Computed values

compound & symmetry & theory & result \\
\hline
NaCuZrS3 & Cmcm & DFT-r2SCAN & energy above hull 0.0 meV/atom; cohesive energy 4.67 eV/atom; density 3.87 g/cm³ \\
Li$_{5}$SbO$_{4}$ & P2$_{1}$/m & DFT-r2SCAN & energy above hull 72 meV/atom; cohesive energy 4.05 eV/atom; density 3.29 g/cm³; formation energy with spin-orbit coupling -1.864 eV/atom \\